1. Sn3TiO8 (C222): DFT-LDA energy of mixing from TiO2 and SnO2 in the I41/amd structure 18.16 meV/atom